Calculated properties

| Formula | Space group | Method | Result |
|---|---|---|---|
| Ti-Ta-Ni compound TiTaNi | No. 69 | r2SCAN | calculated band gap 0.00 eV |
| aragonite calcium carbonate | No. 62 | derived from AMSET without the carriers' screening of phonons (r2SCAN's bands fitted to HSE06's, with spin-orbit coupling), and from the phonons' Boltzmann equation (r2SCAN) | figure of merit zT at 600 K and optimal electron doping, with κl scaled from its 300 K value 0.046 |
| As2InSe6 | No. 15 | r2SCAN+rVV10 | density 4.45 g/cm3; decomposition energy (negative if stable) 109 meV per atom; cohesive energy per atom 2.93 eV/atom; D(EF) 0.02 per eV per atom |
| Sr3Pd7Sb2 | P2/m | r2SCAN | imaginary part of the interband dielectric function at 0.5 eV 46; imaginary part of the interband dielectric function at 0.75 eV 33; imaginary part of the interband dielectric function at 1 eV 24; imaginary part of the interband dielectric function at 1.25 eV 23; imaginary part of the interband dielectric function at 1.5 eV 16; imaginary part of the interband dielectric function at 2 eV 14 |
| SiTe4Zn2 | No. 82 | HSE06 | calculated band gap 1.61 eV |
| Ba2IKO6 | No. 148 | r2SCAN+SOC | hole-band spin splitting 0.00 meV; linear-in-k valence-band spin-splitting parameter 0.00 eV Å; conduction-band spin splitting Δc 0.00 meV; SOC-induced spin-splitting parameter α (conduction band) 0.00 eV Å |
| calcium silver aluminum silicide Ca3AgAl3Si2 | No. 189 | r2SCAN | imaginary part of the interband dielectric function at 0.5 eV 11; imaginary part of the interband dielectric function at 0.75 eV 11; imaginary part of the interband dielectric function at 1 eV 19; imaginary part of the interband dielectric function at 1.25 eV 36; imaginary part of the interband dielectric function at 1.5 eV 32; imaginary part of the interband dielectric function at 2 eV 34 |
| sodium calcium tantalum oxide Na3Ca2TaO6 | No. 70 | r2SCAN shifted to the HSE06 gap | absorption threshold for vertical transitions at α = 1 μm⁻¹ 6.21 eV; calculated offset of the absorption onset above the band gap 0.27 eV; absorption threshold for vertical transitions at α = 10 μm⁻¹ 6.42 eV; linear absorption coefficient (direct transitions, 589 nm) 0.00 per μm; ideal PCE at 0.5 μm absorber thickness (direct transitions only) 0.0 % |